1. Np2RhLi3Se6 (C2/m, #12): r2SCAN shifted to the HSE06 gap refractive index at 589 nm for light polarized along b 2.53, RI at 589 nm (almost normal to the bc plane) 2.67, RI at 589 nm (3° from the c axis) 2.73
2. Zn5Ir3 (Amm2, #38): DFT-r2SCAN E_form -0.16 eV per atom
3. Al0.7Ga0.3O1.5/Ge stack: r2SCAN with hybrid band edges (remark: a learned potential made the glass; this method failed its lab check) electron injection barrier 1.728 eV, hole injection barrier 3.863 eV
4. Li3AlSiO5 (Pna21): DFT-r2SCAN ratio of bulk to shear moduli (K/G) 1.56, longitudinal elastic wave velocity (vl) 7.97 km s⁻¹, shear-wave speed cs 4.68 km s⁻¹, average speed of sound 5.19 km s⁻¹, Debye characteristic temperature 721 K, lower limit of lattice thermal conductivity 2.1 W m-1 K-1
5. Ni2NdAs2 (I4/mmm, #139): DFT-r2SCAN ρλ along the worst axis 17.2 ×10⁻¹⁶ Ω m²
6. Fe8O9 (P1, #1): r2SCAN+U V/N 10.6 Å3/atom
7. RbCr(SO4)2 (P-3), at 300 K: r2SCAN+U median group velocity of heat-carrying phonons along the direction of lowest thermal conductivity 1.7 km s⁻¹
8. ZnPd4Ni2 (C2/m, #12): DFT-r2SCAN d ln M/d ln V 0.45, K 174 GPa
9. PuICl6 (C2/m, #12): r2SCAN+rVV10 effective mass of electrons along the crystallographic b axis 12 m_0
10. Pd9Fe2Hf (P4/mmm, #123): DFT-r2SCAN single-crystal elastic constant C11 250 GPa, single-crystal elastic constant C12 156 GPa, single-crystal elastic constant C13 156 GPa, single-crystal elastic constant C33 248 GPa, single-crystal elastic constant C44 104 GPa, single-crystal elastic constant C66 101 GPa
11. CaAl2S4 (I422): PBEsol+SOC arithmetic mean of the Voigt and Reuss shear moduli 25.71 GPa, Young's modulus (Voigt–Reuss–Hill average) 64.49 GPa, elastic constant C11 60.30 GPa, elastic constant C12 31.39 GPa, elastic constant C13 20.45 GPa
12. IrAg2Cl2F4 (P-1, #2): DFT-HSE06 largest sphere-integrated Ir moment magnitude 0.53 μ_B